Simulation summary

crystal	symmetry	functional	result	measured
Ce1 F6 K2	P-62m	HSE06 hybrid DFT	calculated Eg (direct) 4.47 eV	-
Ce4 H7 N7	Cm	DFT (PBEsol)	calculated Eg (direct) 1.39 eV	-
Al4 C1 O4	I-4	HSE06 hybrid DFT	calculated Eg (direct) 4.94 eV	-
Cl1 F3 Tc1	P-4n2	HSE06 hybrid DFT	calculated Eg (direct) 3.02 eV	-
chalcopyrite CuGaTe2	I-42d	HSE06 hybrid DFT	calculated Eg (direct) 1.33 eV; volumetric mass density 5.83 g/cm^3; formation energy with respect to competing phases -73 meV atom⁻¹	band gap 1.23 eV (chalcopyrite), density 5.99 g/cm³ (chalcopyrite)
Ge1 H3 Rb1	P21/m	HSE06 hybrid DFT	calculated Eg (direct) 3.32 eV	-
Ba2 Co2 O5	Pmn21	r2SCAN+U	calculated Eg (direct) 2.01 eV	-
PbAu2SeS	P212121	HSE06 hybrid DFT	calculated Eg (direct) 1.48 eV	-
Ag1 Cs2 I6 In1	Fm-3m	HSE06 hybrid DFT	calculated Eg (direct) 0.17 eV	-
ordered CsBr1.5Cl1.5	Pmc21	r2SCAN+rVV10	calculated Eg (direct) 2.78 eV	-
wurtzite AlP	P63mc	HSE06 hybrid DFT	calculated Eg (direct) 3.24 eV	AlP (zincblende, F-43m): smallest direct gap 3.62 eV (300 K, excitonic gap, photoluminescence)
Cl1 H1 Sr1	P4/nmm	HSE06 hybrid DFT	calculated Eg (direct) 5.11 eV; volumetric mass density 3.49 g/cm^3; formation energy with respect to competing phases -37 meV atom⁻¹	density 3.52 g/cm³ (PbFCl type)